DFT results

[r²SCAN] Ti₅Zn₂ [No. 12]: mean atomic volume = 16.3 A^3/atom
[HSE06 + spin-orbit coupling] Ba₂Ca₂Sb₂S [No. 139], positive charge carriers (holes): Seebeck coefficient (1e+18 cm⁻³ doping, 900 K) = 526 uV/K, Seebeck coefficient (1e+19 cm⁻³ doping, 900 K) = 398 uV/K, Seebeck coefficient (1e+20 cm⁻³ doping, 900 K) = 211 uV/K, Seebeck coefficient (1e+21 cm⁻³ doping, 900 K) = 68 uV/K
[r²SCAN] YMg₂Ag₄Zn [No. 166]: imaginary part of the interband dielectric function at 0.5 eV = 98, imaginary part of the interband dielectric function at 0.75 eV = 50, imaginary part of the interband dielectric function at 1 eV = 34, imaginary part of the interband dielectric function at 1.25 eV = 24, imaginary part of the interband dielectric function at 1.5 eV = 14, imaginary part of the interband dielectric function at 2 eV = 9.9
[r²SCAN+U] MgMnF₄ [No. 14], at T = 300 K: median mean free path of heat carriers = 14 nm, v_median of heat-carrying phonons = 3.0 km/s, median phonon lifetime (heat-carrying modes) = 4.4 ps